Calculations on orthorhombic CdHgZn3Se5 (space group Imm2) with PBEsol yield an average volume per atom of 25 Å³ per atom.
With r2SCAN, we obtain for orthorhombic Lu3B5O12 (space group Pmna) an average volume per atom of 9 Å³ per atom.
With LDA, we obtain for trigonal MgLuAu2Zn2 (space group P-3m1) an average volume per atom of 17 Å³ per atom.
Calculations on BiSn4Se7 (space group Cm) with r2SCAN+rVV10 yield an average volume per atom of 27 Å³ per atom.